First-principles data

1. F-43m GaN(110) on Imma Zn2SnO4(100) [spinel (110)]: r2SCAN+rVV10 with HSE06 band edges valence offset (film less substrate) 0.374 eV, conduction offset (film less substrate) 0.562 eV
2. BaBr2(100) [Pnma]/InGaAs2(112) [P-4m2] [zincblende (110)] heterojunction: r2SCAN+rVV10 with HSE06 band edges valence offset (film less substrate) -2.56 eV, conduction offset (film less substrate) 2.07 eV
3. XeF4(10-2) [P2_1/c]/CuGaSe2(110) [I-42d] heterojunction: r2SCAN+rVV10 with HSE06 band edges valence offset (film less substrate) -1.92 eV, conduction offset (film less substrate) 1.36 eV
4. GdNbO4(110) [C2/c]/P(010) [Cmce] heterojunction: r2SCAN+rVV10 with HSE06 band edges (remark: 4f levels left out) valence offset (film less substrate) -1.65 eV, conduction offset (film less substrate) 3.15 eV
5. SrAu2O4(100) [I4_1/a]/HfO2(101) [P4_2/nmc] heterojunction: r2SCAN+rVV10 with HSE06 band edges valence offset (film less substrate) 0.431 eV, conduction offset (film less substrate) -2.74 eV
6. Cmc21 SrBi2Ta2O9(100) on P-4m2 InGaP2(001) [zincblende (100)]: r2SCAN+rVV10 with HSE06 band edges valence offset (film less substrate) -2.69 eV, conduction offset (film less substrate) -0.738 eV
7. Ag3AsS4(110) [Pmn2_1]/ScAlCO(01-12) [R-3m] heterojunction: r2SCAN+rVV10 with HSE06 band edges valence offset (film less substrate) -1.01 eV, conduction offset (film less substrate) -0.59 eV
8. YScO3(001) [Pnma]/CdCN2(11-20) [R-3m] heterojunction: r2SCAN+rVV10 with HSE06 band edges valence offset (film less substrate) -0.57 eV, conduction offset (film less substrate) 2.13 eV
9. LiCl(100) [Fm-3m]/BaTiO3(100) [P4mm] heterojunction: r2SCAN+rVV10 with HSE06 band edges valence offset (film less substrate) 0.0935 eV, conduction offset (film less substrate) 4.70 eV
10. Bi2MoO6(100) [Pca2_1]/Ag2ZnSnS4(001) [I-42m] heterojunction: r2SCAN+rVV10 with HSE06 band edges valence offset (film less substrate) -2.14 eV, conduction offset (film less substrate) -0.42 eV
11. In4Sn3O12(001) [P-1]/Cu2GeS3(010) [Cc] heterojunction: r2SCAN+rVV10 with HSE06 band edges valence offset (film less substrate) -2.57 eV, conduction offset (film less substrate) -1.02 eV
12. Ca2V2O7(001) [P-1]/GeO2(101) [P4_2/mnm] heterojunction: r2SCAN+rVV10 with HSE06 band edges valence offset (film less substrate) -0.179 eV, conduction offset (film less substrate) 0.581 eV
13. WS2(0001) [P6_3/mmc]/In6WO12(0001) [R-3] heterojunction: r2SCAN+rVV10 with HSE06 band edges valence offset (film less substrate) 2.41 eV, conduction offset (film less substrate) 0.19 eV
14. I4/mmm Ba2ZrS4(001) on Ama2 Sr2SnS4(010): r2SCAN+rVV10 with HSE06 band edges valence offset (film less substrate) 0.580 eV, conduction offset (film less substrate) -1.64 eV
15. GaP(110) [F-43m]/Si2N2O(110) [Cmc2_1] heterojunction: r2SCAN+rVV10 with HSE06 band edges valence offset (film less substrate) 1.95 eV, conduction offset (film less substrate) -2.49 eV
16. GaAs(110) [F-43m]/AlInP2(100) [P-4m2] [zincblende (110)] heterojunction, coincidence cell 3: HSE (remark: this method missed its lab check) valence offset (film less substrate) 0.59 eV, conduction offset (film less substrate) -0.25 eV; vs experiment: the interface of GaAs with In0.5Al0.5P: valence band offset 0.62 eV (GaAs's edge is the higher), conduction band offset 0.31 eV (In0.5Al0.5P's edge is the higher)
17. LiI(100) [Fm-3m]/Si(100) [Fd-3m] heterojunction, coincidence cell 3: r2SCAN+rVV10 with HSE06 band edges valence offset (film less substrate) -2.25 eV, conduction offset (film less substrate) 1.60 eV
18. KMgF3(110) [Pm-3m]/GdScO3(001) [Pnma] heterojunction, coincidence cell 2: r2SCAN+rVV10 with HSE06 band edges (remark: 4f levels left out) valence offset (film less substrate) -3.80 eV, conduction offset (film less substrate) -0.288 eV
19. I4mm Pb2ZrTiO6(110) [perovskite (100)] on Fm-3m MgS(100): r2SCAN+rVV10 with HSE06 band edges valence offset (film less substrate) -0.77 eV
20. BaTiO3(11-20) [R3m]/CuGaSe2(110) [I-42d] heterojunction: r2SCAN+rVV10 with HSE06 band edges valence offset (film less substrate) -3.05 eV, conduction offset (film less substrate) -0.744 eV
21. Ca2Al2O5(010) [Ima2]/HfO2(110) [Pca2_1] heterojunction: r2SCAN+rVV10 with HSE06 band edges valence offset (film less substrate) 0.59 eV, conduction offset (film less substrate) -0.16 eV
22. LaOCl(001) [P4/nmm]/CsPbBr3(010) [Pnma] heterojunction: r2SCAN+rVV10 with HSE06 band edges valence offset (film less substrate) -2.03 eV, conduction offset (film less substrate) 1.90 eV
23. Mg2PN3(100) [Cmc2_1]/MoS2(0001) [P6_3/mmc] heterojunction: r2SCAN+rVV10 with HSE06 band edges valence offset (film less substrate) 0.57 eV, conduction offset (film less substrate) 4.27 eV
24. HfPdSn(110) [F-43m]/BaBiO3(111) [C2/m] heterojunction: r2SCAN+rVV10 with HSE06 band edges valence offset (film less substrate) 0.571 eV, conduction offset (film less substrate) 0.563 eV
25. F-43m AlP(110) on Fm-3m CaF2(110), fit 4: r2SCAN+rVV10 with HSE06 band edges valence offset (film less substrate) 4.93 eV, conduction offset (film less substrate) -2.30 eV
26. Pb2ZrTiO6(100) [I4mm] [perovskite (110)]/CuGaSe2(110) [I-42d] heterojunction: r2SCAN+rVV10 with HSE06 band edges valence offset (film less substrate) -2.06 eV
27. I-42d ZnSiAs2(101) on I-42d ZnGeAs2(101), fit 2: r2SCAN+rVV10 (remark: not checked against measurements) valence offset (film less substrate) -0.23 eV, conduction offset (film less substrate) 0.50 eV
28. MgGeP2(001) [I-42d]/ZnSe(100) [F-43m] heterojunction: r2SCAN+rVV10 (remark: not checked against measurements) valence offset (film less substrate) -0.13 eV, conduction offset (film less substrate) -0.22 eV
29. GaSb(100) [F-43m]/InP(100) [F-43m] heterojunction, coincidence cell 2: r2SCAN+rVV10 with HSE06 band edges valence offset (film less substrate) 1.04 eV
30. SrZnO2(001) [Pnma]/InSe(0001) [P-6m2] heterojunction: r2SCAN+rVV10 with HSE06 band edges valence offset (film less substrate) -0.29 eV, conduction offset (film less substrate) 2.46 eV
31. BaTiO3(100) [P4mm]/Si(100) [Fd-3m] heterojunction: r2SCAN+rVV10 with dielectric-dependent hybrid r2SCAN band edges (remark: this method missed its lab check) valence offset (film less substrate) -2.26 eV, conduction offset (film less substrate) 0.27 eV
32. CdSnAs2(110) [I-42d]/CuInTe2(110) [I-42d] heterojunction: HSE (remark: not checked against measurements) valence offset (film less substrate) -0.21 eV, conduction offset (film less substrate) -0.86 eV